DFT results

YFe6Sn6 in Immm by DFT-r2SCAN -> elastic constant C11 198 GPa, elastic constant C12 41.3 GPa, elastic constant C13 60.2 GPa, elastic constant C22 244 GPa, elastic constant C23 45.1 GPa, elastic constant C33 196 GPa
beta-potassium tetrafluoroargentate(II) by DFT-r2SCAN -> square root of the per-axis mean-square displacement (MSD) of K at 298 K 0.133 Å, square root of the per-axis mean-square displacement (MSD) of Ag at 298 K 0.115 Å, square root of the per-axis mean-square displacement (MSD) of F at 298 K 0.139 Å
NiSbO2 in C2221, FM spin arrangement by DFT (LDA) -> total magnetic moment per atom 0.3 μB/atom
YAgGa in P-62m by DFT-r2SCAN -> wavelength of the dip in R(λ) 610 nm, dip reflectance 47 %